HSE06 predicts that a C-on-As substitution in ZnGeAsP [Cc, no. 9] has a (0/−) charge transition level above the VBM of 0.03 eV and a (0/−) charge transition level below the CBM of 1.58 eV. DD-RSH-CAM predicts that an O vacancy in orthorhombic bismuth titanate [Aea2, no. 41] (8b (0.06, 0.18, 0.44)) (remark: further charges may be stable; By its imaginary polar vibration the perfect crystal would distort at 0 K, and these numbers are for the undistorted form) has a (2+/0) charge transition level above the VBM of 3.35 eV and a (2+/0) charge transition level below the CBM of 1.05 eV. r2SCAN predicts that a Ru-on-Si substitution in amorphous Si–N–O (40 at.% Si, 40 at.% N and 20 at.% O) (mean value for the sites sampled) (remark: the same calculation in HSE06 failed its lab check in oxides; a learned potential made the glass) has a (2+/+) charge transition level above the VBM of -0.63 eV, a (+/0) charge transition level above the VBM of 0.54 eV, a (0/−) charge transition level above the VBM of 1.59 eV and a (−/2−) charge transition level above the VBM of 3.04 eV. HSE06 predicts that a native N interstitial in ScAl3N4 [Cm, no. 8] has a (−/3−) charge transition level above the VBM of 4.39 eV and a (−/3−) charge transition level below the CBM of 0.64 eV. PBE0 gives Zn on In's site in bixbyite In2O3 [Ia-3] a (0/−) charge transition level above the VBM of 1.18 eV. r2SCAN with HSE06 band edges gives a N-on-Ge substitution in GeSi7 [P-43m, no. 215] a (+/0) charge transition level above the VBM of 0.77 eV, a (+/0) charge transition level below the CBM of 0.19 eV, a (0/−) charge transition level above the VBM of 0.81 eV and a (0/−) charge transition level below the CBM of 0.16 eV. r2SCAN predicts that the Si–Si complex (Si_Hf–Si_Hf) in zircon-type hafnium silicate has a (3+/2+) charge transition level above the VBM of -0.26 eV, a (2+/+) charge transition level above the VBM of 0.06 eV, a (+/0) charge transition level above the VBM of 0.25 eV and a (0/2−) charge transition level above the VBM of 3.28 eV. r2SCAN gives the P–Hf complex (P_Si–Hf_Si) in beta-silicon nitride (remark: some electrons of Hf_Si–P_Si(-5) may be the host's own; Hf_Si–P_Si(-5) may not be converged) a (3−/5−) charge transition level above the VBM of 4.64 eV.